Calculations on the Ti-Cu-Hg compound Ti4Cu3Hg (I4/mmm) with hybrid DFT (HSE06) yield a unit cell volume (16 atoms) of 245.6 Å³.

Calculations on the calcium niobium vanadium oxide Ca3NbVO8 (Cm) with r2SCAN0 yield a volume of the conventional unit cell of 356.3 Å³ and a number of atoms in the cell of 26.

Calculations on Er2Ge2O7 (P41212) with DFT (r2SCAN) yield a conventional cell volume of 561.4 Å³ and a number of atoms in the cell of 44.

Calculations on beta-MoNi4 with DFT (r2SCAN) yield a cell volume V (Z = 2) of 113.2 Å³.

Calculations on Ge3Sn2C3 (P3m1) with DFT (PBE) yield a volume of the unit cell (Z = 1) of 135.9 Å³.

Calculations on the yttrium aluminum indium nitride YAl2InN4 (Pmm2) with PET-OMat-S+D3(BJ) (machine-learned potential) yield a unit cell volume (8 atoms) of 87.57 Å³.

Calculations on Ti2WRh (P4/mmm) with r2SCAN+rVV10 yield a unit cell volume (Z = 1) of 60.50 Å³.

With PET-OMat-S (machine-learned potential), we obtain for the cesium copper fluoride Cs2CuF6 (Fm-3m) a cell volume (36 atoms) of 751.7 Å³.

Calculations on the indium gallium phosphide InGaP2 (P3m1) with PET-OMAD-S (machine-learned potential) yield a volume of the conventional unit cell of 91.00 Å³ and a number of formula units Z of 1.

Calculations on Ga3AlNBi3 (Pmm2) with DFT (PBEsol) yield a cell volume (8 atoms) of 198.2 Å³.

With hybrid DFT (HSE06), we obtain for the niobium zirconium vanadium boride Nb2ZrVB3 (Cm) a cell volume V (14 atoms) of 188.1 Å³.

With hybrid DFT (HSE06), we obtain for YBO3 (Pnma) a unit cell volume of 213.6 Å³, a number of formula units Z of 4 and a volume per atom of 10.68 Å³.

With revTPSS, we obtain for the Hf-Zr-Al compound Hf2ZrAl6 (P6/mmm) a unit-cell volume (Z = 1) of 157.0 Å³.

With DFT (r2SCAN), we obtain for Na2(NO2)(NO3) (C2) a volume of the unit cell of 224.1 Å³ and a number of atoms in the cell of 18.

Calculations on the calcium lanthanum iridium oxide CaLa2IrO6 (P21/c) with DFT (r2SCAN) yield a unit cell volume (20 atoms) of 274.8 Å³.

With hybrid DFT (HSE06), we obtain for the potassium zinc selenide K2Zn3Se4 (Ibam) a unit cell volume (36 atoms) of 951.1 Å³.

Calculations on Cu8Ga (I4/mmm) with DFT (r2SCAN) yield a cell volume (Z = 2) of 212.3 Å³.

Calculations on tetragonal MoO2 with DFT (PBEsol) yield a conventional cell volume (Z = 2) of 67.31 Å³.

Calculations on the Hf-Co-In compound HfCo2In (Fm-3m) with DFT (PBEsol) yield a volume of the unit cell of 233.4 Å³ and a number of formula units Z of 4.

With DFT (r2SCAN), we obtain for the Ni-Ru-Al compound NiRu6Al (P4/mmm) a unit cell volume (8 atoms) of 105.9 Å³ and a volume per atom of 13.24 Å³.

Calculations on the sodium rubidium bismuth oxide NaRbBi2O4 (C2) with SevenNet-0 (machine-learned potential) yield a unit cell volume of 353.7 Å³ and a number of formula units Z of 2.

Calculations on the rubidium osmium chloride RbOsCl6 (C2/c) with r2SCAN+rVV10 yield a cell volume of 823.7 Å³ and a number of formula units Z of 4.

With PET-MAD-S 1.6 (machine-learned potential), we obtain for ordered Mg0.5Zn0.5O (P3m1) a volume of the conventional unit cell (12 atoms) of 141.7 Å³.

Calculations on LiErMgWN4 (Pc) with DFT (r2SCAN) yield a conventional cell volume of 213.8 Å³ and a number of atoms in the cell of 16.

Calculations on the Rh-Ni compound Rh5Ni3 (I-4m2) with DFT (r2SCAN) (remark: doubtful) yield a unit cell volume of 204.3 Å³ and a number of formula units Z of 2.

Calculations on the lanthanum tungsten nitride LaWN3 (Pna21) with hybrid DFT (HSE06) yield a conventional cell volume of 256.2 Å³ and a number of formula units Z of 4.

Calculations on HfZrSeO5 (Pm) with rev-vdW-DF2 yield a volume of the unit cell of 107.4 Å³ and a number of atoms in the cell of 8.

With DFT (PBEsol), we obtain for Ca2N2I (C2/c) a unit cell volume (Z = 4) of 387.7 Å³.

Calculations on MgCdZn2Se2S2 (C2) with DFT (r2SCAN) yield a unit cell volume of 372.8 Å³ and a number of formula units Z of 2.

Calculations on SnGeSb4S8 (R-3m) with rVV10 yield a volume of the unit cell (hexagonal axes) of 1034 Å³ and a number of atoms in the cell of 42.

With DFT (PBE), we obtain for the indium silver oxide In3Ag5O4 (P2) a unit-cell volume (Z = 1) of 237.9 Å³.

Calculations on the Fe-Pt-In compound FePt2In (P4/mmm) with PET-OMat-S (machine-learned potential) (remark: not the ground state) yield a unit-cell volume (Z = 1) of 63.99 Å³.